Simulation summary

r²SCAN with HSE06 band edges gives Sc substituting for Zr in monoclinic ZrO2 (P2_1/c) (defect formation energy minimized over growth conditions) a defect formation energy at mid-gap of -0.04 eV.

r²SCAN+rVV10 with HSE06 band edges gives S on Se's site in GeAsSe (C2/m) (in the growth that favours it most) a charge-state 0 formation energy (EF at the VB maximum) of 0.10 eV.

HSE06 hybrid DFT gives Al substituting for Ti in LiNbO3-type MgTiO3 (remark: further charges may be stable) an acceptor ionization energy (0/−1) of 0.98 eV and a (0/−1) CTL below the CBM of 4.13 eV.

r2SCAN meta-GGA predicts that Sc2CO (R-3m) has an average phonon wavenumber of 356 cm⁻¹, a Debye temp. (from avg. phonon frequency) of 683 K, a maximum phonon gap of 0 cm⁻¹, a zero-point energy (ZPE) of 66.2 meV per atom and a specific heat cv at 298 K of 0.657 J g⁻¹ K⁻¹.

HSE06 hybrid DFT predicts that B on Mg's site next to Ti on Mg's site in MgO (Fm-3m) (remark: B_Mg–Ti_Mg(-2) has rearranged away from the named sites; the host may rearrange around B_Mg–Ti_Mg(-2); some electrons of B_Mg–Ti_Mg(-2) may be the host's own; B_Mg–Ti_Mg can rearrange into a lower defect) has a spin magnetic moment in the -2 charge state of 1 μB.

r²SCAN+rVV10 gives CeSb3S6 (P21/m) an electron effective mass along b of 0.29 m_0, an out-of-plane (⊥ ab) electron effective mass m* of 0.67 m_0 and an electron m* (∥ a) of 4.4 m_0.

r2SCAN meta-GGA predicts that La2O2(CO3) (Ama2) has a Pugh's ratio B/G of 2.60, a longitudinal acoustic velocity of 5.71 km s⁻¹, a shear wave velocity of 2.88 km s⁻¹, an average acoustic velocity of 3.23 km s⁻¹, a θD of 395 K and a minimal lattice thermal conductivity (k_min) of 1.1 W/m·K.

r²SCAN with HSE06 band edges predicts that Cr on InP(110) (remark: this method failed a lab check: a barrier's change between two contacts on one III–V crystal; this method failed a lab check: a barrier's change between two nitrides or other such compounds on Si or Ge) has an electron Schottky barrier of 0.387 eV and a hole Schottky barrier of 0.949 eV. Measurements on Cr on InP find a Schottky barrier for electrons of 0.45 eV (300 K, n-type, highest reported value).

r²SCAN+rVV10 gives Rb2ZnGeCl6 (R-3) an electron effective mass mn* (density of states) of 0.73 m_0, an effective DOS Nc (T = 300 K) of 1.6e+19 cm⁻³, a splitting between the lowest and second-lowest conduction bands of 2.50 eV, a hole mass of 0.65 m_0, a density of states effective mass of holes of 2.2 m_0 and a hole effective density of states (Nv) at room temperature of 8.2e+19 cm⁻³.

r2SCAN meta-GGA predicts that LaSiAsO6 (P-6c2) has an atomic volume of 11.6 A^3/atom.

r²SCAN+rVV10 with HSE06 band edges predicts that Cl substituting for O in Te2SO7 (Pmn2_1) (4b (0.24 0.91 0.87), allowed μi giving the lowest defect E_form) has a charge-state +1 formation energy (EF at the VB maximum) of -1.06 eV, a charge-state 0 formation energy (EF at the VB maximum) of 2.08 eV and a charge-state -1 formation energy (EF at the VB maximum) of 5.25 eV.

r2SCAN meta-GGA gives Re substituting for Mo in Nb7Mo (I4/mmm) (1 of 4 replaced) an energy of substitution of -0.70 eV.

r2SCAN meta-GGA predicts that a random substitutional alloy of IrAs2.25P0.75 (Im-3) has an alloy mixing energy E_mix of 22.0 meV per atom, a solid-solution interaction parameter W of 0.156 eV per shared site, a mass density of 8.61 g/cm3 and a deviation from Vegard's law, (V − V_Vegard)/V_Vegard of 0.1 %.

r²SCAN and r²SCAN+rVV10 gives AgIn4GaSe8 (P-42m) (remark: signs depend on the cell's orientation) a linear electrooptic coefficient r41 (electronic only) of 3.45 pm/V and a linear electrooptic coefficient r63 (electronic only) of 3.44 pm/V.

r2SCAN meta-GGA gives Ba4CuNiTi2O12 (C2/m) a theoretical bandgap energy of 0.63 eV.

r2SCAN meta-GGA gives the (010) Cu2GaSe2S surface (Cc) (Cu-terminated, with GaSeS beneath) a work function φ of 5.66 eV.

r2SCAN meta-GGA gives Ra2Pt3O8 (C2/m) an E_f of -1.38 eV atom⁻¹.

r2SCAN meta-GGA gives NbCoRuZn (F-43m) an imaginary part of the interband dielectric function at 0.5 eV of 46, an imaginary part of the interband dielectric function at 0.75 eV of 40, an imaginary part of the interband dielectric function at 1 eV of 37, an imaginary part of the interband dielectric function at 1.25 eV of 31, an imaginary part of the interband dielectric function at 1.5 eV of 28 and an imaginary part of the interband dielectric function at 2 eV of 30.

r2SCAN meta-GGA predicts that CsBaB3O6 (P321) has an electron effective mass mn* (density of states) of 0.57 m_0, an effective DOS Nc (T = 300 K) of 1.1e+19 cm⁻³, a splitting between the lowest and second-lowest conduction bands of 0.69 eV, a hole mass of 2.2 m_0, a density of states effective mass of holes of 2.5 m_0 and a hole effective density of states (Nv) at room temperature of 1e+20 cm⁻³.

r2SCAN meta-GGA gives ZrNi2Si (P6_3/mmc) an atomic volume of 13.7 A^3/atom.

r2SCAN meta-GGA predicts that SrSiTeO6 (P312) has a formation energy relative to the convex hull of 9 meV per atom, an energy of cohesion of 5.17 eV atom⁻¹, a mass density of 4.88 g/cm3 and a ΔEf with SOC of -2.298 eV atom⁻¹.

r2SCAN meta-GGA gives Ni20Zn3P6 (Fm-3m) an imaginary part of the interband dielectric function at 0.5 eV of 89, an imaginary part of the interband dielectric function at 0.75 eV of 56, an imaginary part of the interband dielectric function at 1 eV of 45, an imaginary part of the interband dielectric function at 1.25 eV of 32, an imaginary part of the interband dielectric function at 1.5 eV of 29 and an imaginary part of the interband dielectric function at 2 eV of 15.

r2SCAN meta-GGA predicts that LaNi2Zn (R-3m) (remark: metallic, and in good metals electrons carry most of the heat) has a Pugh's ratio B/G of 2.56, a longitudinal acoustic velocity of 4.21 km s⁻¹, a shear wave velocity of 2.14 km s⁻¹, an average acoustic velocity of 2.39 km s⁻¹, a θD of 272 K and a minimal lattice thermal conductivity (k_min) of 0.69 W/m·K.

r2SCAN meta-GGA gives Ca2Rh2Ga3 (C2/m) an elastic modulus c46 of 3.7 GPa.

r²SCAN+rVV10 predicts that Se (Cc) has an average net Bader charge per Se atom of 0.00 e.

r2SCAN meta-GGA predicts that BaSrNi4Ge2 (P-6m2) has an avg. Bader vol. (Ba) of 28.2 Å^3, an avg. Bader vol. (Sr) of 20.3 Å^3, an avg. Bader vol. (Ni) of 16.6 Å^3 and an avg. Bader vol. (Ge) of 21.6 Å^3.

r²SCAN+U gives MnZrSnO6 (P4_2nm) an antiferromagnetic transition temperature of 13 K, a TMF of 18 K, a θCW of 9.8 K, an energy width of the spin-wave spectrum of 4.9 meV and a spin-wave velocity along the fastest direction of 0.75 km s⁻¹.

r²SCAN+U predicts that Sr4CoTaO8 (Cmmm) has a Pugh's ratio B/G of 1.68, a longitudinal acoustic velocity of 6.33 km s⁻¹, a shear wave velocity of 3.65 km s⁻¹, an average acoustic velocity of 4.05 km s⁻¹, a θD of 507 K and a minimal lattice thermal conductivity (k_min) of 1.3 W/m·K.

r²SCAN+U predicts that FrNp2F8 (C2/m) has an E_f of -3.88 eV atom⁻¹.

r2SCAN meta-GGA predicts that Mg2Ga2O5 (P2_1/m) has a mass density of 4.96 g/cm3, an energy relative to competing phases of 27 meV per atom and an energy of cohesion of 5.08 eV atom⁻¹.

r2SCAN meta-GGA gives Ru2WAl (P4/mmm) (remark: metallic, and in good metals electrons carry most of the heat) a Pugh's ratio B/G of 2.00, a longitudinal acoustic velocity of 6.09 km s⁻¹, a shear wave velocity of 3.33 km s⁻¹, an average acoustic velocity of 3.72 km s⁻¹, a θD of 460 K and a minimal lattice thermal conductivity (k_min) of 1.2 W/m·K.

r²SCAN+rVV10 predicts that (H3O)2HfF6 (P-3m1) has a formation energy relative to the convex hull of 55 meV per atom, an energy of cohesion of 4.36 eV atom⁻¹, a mass density of 2.96 g/cm3 and a ΔEf with SOC of -2.245 eV atom⁻¹.